Crystal, Space group, Case, Method, Result
Mn₃TaTi₂, "P4/mmm, No. 123", -, r²SCAN, energy above the hull (EAH) 5 meV per atom; E_coh 4.62 eV per atom; density of states at the Fermi energy 0.60 per eV per atom; unrenormalised electronic heat capacity coefficient 8.52 mJ/(mol K²); theoretical density 8.78 g/cm³; ΔHf (incl. SOC) -0.127 eV per atom
La2Sc2O5, Imma, -, r²SCAN, energy above the hull (EAH) 88 meV per atom; E_coh 6.81 eV per atom; density of states at the Fermi energy 0.04 per eV per atom; unrenormalised electronic heat capacity coefficient 0.90 mJ/(mol K²); theoretical density 5.68 g/cm³
Ga₃Hf₅B, "P6₃/mcm, No. 193", -, r²SCAN, energy above the hull (EAH) 9 meV per atom; E_coh 5.78 eV per atom; density of states at the Fermi energy 0.53 per eV per atom; unrenormalised electronic heat capacity coefficient 11.16 mJ/(mol K²); theoretical density 11.6 g/cm³; ΔHf (incl. SOC) -0.614 eV per atom
BaAu2GaSi, P4/nmm, -, r²SCAN, energy above the hull (EAH) 21 meV per atom; E_coh 3.84 eV per atom; density of states at the Fermi energy 0.46 per eV per atom; unrenormalised electronic heat capacity coefficient 5.50 mJ/(mol K²); theoretical density 9.53 g/cm³; ΔHf (incl. SOC) -0.577 eV per atom
Ag₄Sc₃Ge₂Si₂, "Immm, No. 71", -, r²SCAN, energy above the hull (EAH) 79 meV per atom; E_coh 4.10 eV per atom; density of states at the Fermi energy 0.24 per eV per atom; unrenormalised electronic heat capacity coefficient 6.2 mJ/(mol K²); theoretical density 6.45 g/cm³
MgPd₃, "R3̄m, No. 166", -, PBEsol+DMFT, γ 6.340 mJ/(mol K²)
Y3Co3Ga8, Immm, -, r²SCAN, energy above the hull (EAH) 44 meV per atom; E_coh 4.03 eV per atom; density of states at the Fermi energy 0.31 per eV per atom; unrenormalised electronic heat capacity coefficient 10.2 mJ/(mol K²); theoretical density 6.97 g/cm³
Fe₄ReV, "F4̄3m, No. 216", "+2% biaxial strain in the (001) plane, other dimensions held", PBEsol+DMFT, γ 62.04 mJ/(mol K²)
FeSbTe, "P2₁/c, No. 14", -, r²SCAN, phonon entropy at 50 K 9.3 J/(mol K); phonon entropy at 100 K 33.6 J/(mol K); phonon entropy at 200 K 74.1 J/(mol K); phonon entropy at 298 K 101.4 J/(mol K); phonon entropy at 600 K 152.1 J/(mol K); phonon entropy at 1000 K 189.9 J/(mol K)
Pb₃Th, "Pm3̄m, No. 221", -, r²SCAN, isochoric heat capacity CV at T = 50 K 74.0 J/(mol K); isochoric heat capacity CV at T = 100 K 92.0 J/(mol K); isochoric heat capacity CV at T = 200 K 97.6 J/(mol K); isochoric heat capacity CV at T = 298 K 98.8 J/(mol K); isochoric heat capacity CV at T = 600 K 99.6 J/(mol K); isochoric heat capacity CV at T = 1000 K 99.6 J/(mol K)
Pt₂VTiSe₈, "P2/m, No. 10", -, PBEsol+DMFT, γ 36.31 mJ/(mol K²)
Cu₂TlCs₂Br₇, "I4/mmm, No. 139", -, r2SCAN+rVV10, energy above the hull (EAH) 33 meV per atom; E_coh 2.94 eV per atom; density of states at the Fermi energy 0.21 per eV per atom; unrenormalised electronic heat capacity coefficient 6.0 mJ/(mol K²); theoretical density 5.32 g/cm³; ΔHf (incl. SOC) -1.040 eV per atom